{"compound": "rhombohedral Ba4ThSb2Se3", "space_group": "R3m", "method": "r2SCAN+rVV10", "net magnetic moment per f.u. [μB]": 0.00}
{"compound": "rhombohedral CrHfCN", "space_group": "R3m", "method": "rSCAN", "remark": "not the ground state", "net magnetic moment per f.u. [μB]": 2.65}
{"compound": "tetragonal CrPt2Ni", "space_group": "I-4m2", "method": "DFT-LDA", "net magnetic moment per f.u. [μB]": 0.00}
{"compound": "cubic Ru2CoSn", "space_group": "F-43m", "method": "MS1", "remark": "another spin order may be lower", "net magnetic moment per f.u. [μB]": 3.91}
{"compound": "tetragonal Fe7Pt", "space_group": "P4/mmm", "method": "WC", "remark": "another spin order may be lower", "net magnetic moment per f.u. [μB]": 18.61}
{"compound": "orthorhombic CrNi5", "space_group": "Cmmm", "method": "DFT-LDA", "net magnetic moment per f.u. [μB]": 0.00}
{"compound": "monoclinic Cu2NiPbO4", "space_group": "P2/m", "method": "HSE", "remark": "not the ground state", "net magnetic moment per f.u. [μB]": 2.0}
{"compound": "monoclinic V2FePt3", "space_group": "P2/c", "method": "r²SCAN", "net magnetic moment per f.u. [μB]": 0.00}
{"compound": "rhombohedral ZnAlAsSe", "space_group": "R3m", "method": "r2SCAN+rVV10", "net magnetic moment per f.u. [μB]": 0.00}
{"compound": "CsAlTe2", "space_group": "I4/mcm", "method": "HSE06+D3", "net magnetic moment per f.u. [μB]": 0.00}
{"compound": "CaPd2Sb", "space_group": "Fm-3m", "method": "GGA-PBE", "net magnetic moment per f.u. [μB]": 0.00}
{"compound": "hexagonal Y2MoN2O2", "space_group": "P-6m2", "method": "GGA-PBEsol", "remark": "another spin order may be lower", "net magnetic moment per f.u. [μB]": 0.74}
{"compound": "monoclinic PtPoI8", "space_group": "C2", "method": "r2SCAN+rVV10", "net magnetic moment per f.u. [μB]": 0.00}
{"compound": "Ce3Ga3Ge2O10S3", "space_group": "P-62c", "method": "r2SCAN+rVV10", "net magnetic moment per f.u. [μB]": 1.00}
{"compound": "MnGa2S2Se2", "space_group": "P1", "method": "GGA-PBEsol", "remark": "other calculations of this phase find no net moment", "net magnetic moment per f.u. [μB]": 5.00}
{"compound": "NaErSe2", "space_group": "R-3m", "method": "GGA-PBEsol", "remark": "other calculations of this phase find no net moment", "net magnetic moment per f.u. [μB]": 2.93}
{"compound": "monoclinic Ca2AgNi2(AsO4)3", "space_group": "P21/c", "method": "r2SCAN+U", "net magnetic moment per f.u. [μB]": 0.00}
{"compound": "Rb2NaCeF6", "space_group": "I4/m", "method": "r2SCAN+U", "net magnetic moment per f.u. [μB]": 1.0}
{"compound": "orthorhombic SrCaIr2Fe2Sn4", "space_group": "C222", "method": "HSE", "remark": "not the ground state", "net magnetic moment per f.u. [μB]": 6.97}
{"compound": "rhombohedral W3Fe", "space_group": "R-3m", "method": "HSE", "net magnetic moment per f.u. [μB]": 0.00}
{"compound": "hexagonal Ca3Ni2In3", "space_group": "P-62m", "method": "r²SCAN", "net magnetic moment per f.u. [μB]": 0.00}
{"compound": "orthorhombic BaZr2N2Se2", "space_group": "Immm", "method": "r²SCAN", "net magnetic moment per f.u. [μB]": 0.00}
{"compound": "monoclinic Sn2MnTe4", "space_group": "C2/m", "method": "GGA-PBEsol", "remark": "other calculations of this phase find no net moment", "net magnetic moment per f.u. [μB]": 3.57}
{"compound": "VTc", "space_group": "Pm-3m", "method": "GGA-PBE", "net magnetic moment per f.u. [μB]": 0.00}
{"compound": "PrAlO3", "space_group": "Pm-3m", "method": "HSE", "remark": "other calculations of this phase find no net moment", "net magnetic moment per f.u. [μB]": 2.0}
{"compound": "cubic CoCu", "space_group": "Pm-3m", "method": "GGA-PBE", "remark": "another spin order may be lower", "net magnetic moment per f.u. [μB]": 1.44}
{"compound": "Ta3Mn3Sb2", "space_group": "Pmm2", "method": "GGA-PBEsol", "remark": "another spin order may be lower", "net magnetic moment per f.u. [μB]": 5.52}
{"compound": "tetragonal Ba2IrH5", "space_group": "P4/nmm", "method": "r²SCAN", "net magnetic moment per f.u. [μB]": 0.00}
{"compound": "Cu3TiO4", "space_group": "P2/m", "method": "r2SCAN+U", "net magnetic moment per f.u. [μB]": 0.00}
{"compound": "YNi2CuZn2", "space_group": "Cmmm", "method": "GGA-PBEsol", "net magnetic moment per f.u. [μB]": 0.00}
{"compound": "tetragonal FeGa3As4", "space_group": "P-4m2", "method": "r2SCAN+rVV10", "net magnetic moment per f.u. [μB]": 0.00}
{"compound": "hexagonal PtTi4N3", "space_group": "P63/mmc", "method": "r²SCAN", "net magnetic moment per f.u. [μB]": 0.00}